Computed values

| Formula | Space group | Theory | Result |
|---|---|---|---|
| La2Mg12Ag7 | P-6 | r2SCAN | unit-cell volume 465.1 Å³; number of formula units Z 1 |
| B1 YAs | - | PBE | unit-cell volume (Z = 4) 197.7 Å³ |
| K3AsSe3 | P2_13 | r2SCAN | unit-cell volume (28 atoms) 928.2 Å³; volume per atom 33.15 Å³ |
| Ta-Ti-Ir compound Ta2TiIr | Fm-3m | mBEEF | unit-cell volume (Z = 4) 251.1 Å³ |
| ZnSiS3 | C2/m | HSE06 | unit-cell volume (20 atoms) 473.0 Å³; volume per atom 23.65 Å³ |
| gadolinium rhodium boride GdRh4B | P6/mmm | r2SCAN | unit-cell volume 181.2 Å³; number of atoms in the cell 12 |
| BiPtTe | P3m1 | r2SCAN+D4 | unit-cell volume (Z = 1) 77.91 Å³; volume per atom 25.97 Å³ |
| lithium aluminum telluride LiAlTe2 | P3m1 | HSE06 | unit-cell volume 105.0 Å³; number of atoms in the cell 4 |
| YbBiO4 | P2/c | r2SCAN | unit-cell volume 152.3 Å³; number of formula units Z 2; volume per atom 12.69 Å³ |
| Y-Ni-Ga compound YNi2Ga | Pmma | r2SCAN | unit-cell volume 128.2 Å³; number of formula units Z 2 |
| O3-NaCoO2 | R-3m | LDA | unit-cell volume (hexagonal axes) 106.7 Å³; number of formula units Z 3 |
| LuCuCoP2 | F222 | SevenNet-l3i5 (machine-learned potential) | unit-cell volume 280.2 Å³; number of atoms in the cell 20 |
| PbGe3SeSTe2 | Pm | PET-OMat-S (machine-learned potential) | unit-cell volume 220.3 Å³; number of atoms in the cell 8 |
| strontium hafnium titanium oxide Sr2HfTiO6 | I4/m | PBEsol | unit-cell volume 252.6 Å³; number of atoms in the cell 20 |
| hafnium niobium carbide HfNbC2 | P4/mmm | PBE | unit-cell volume (4 atoms) 47.49 Å³ |
| SiPdGe | P31m | PET-OMAD-S (machine-learned potential) | unit-cell volume (Z = 3) 144.4 Å³ |
| hafnium molybdenum nitride Hf2MoN3 | Immm | PBE | unit-cell volume 135.3 Å³; number of atoms in the cell 12 |
| V(CO3)2 | P2_1/c | r2SCAN+U | unit-cell volume (Z = 2) 196.7 Å³; volume per atom 10.93 Å³ |
| aluminum tungsten oxide Al2WO6 | P4_2/mnm | r2SCAN | unit-cell volume 173.2 Å³; number of formula units Z 2 |
| La3Pt8Al | R3m | r2SCAN | unit-cell volume (hexagonal axes) 707.8 Å³; number of formula units Z 3 |
| La-Sc-Ni compound LaSc2Ni | P4/mmm | HSE06 | unit-cell volume (Z = 1) 92.49 Å³ |
| Sc-In-Ga compound Sc3In2Ga | P4/mmm | r2SCAN | unit-cell volume (6 atoms) 126.2 Å³; volume per atom 21.04 Å³ |
| hafnium zinc silicide HfZnSi | I4/mmm | LDA | unit-cell volume (Z = 4) 184.0 Å³ |
| Mo-Pt-Cu compound Mo6PtCu | Pm-3 | PBEsol | unit-cell volume (Z = 1) 118.4 Å³ |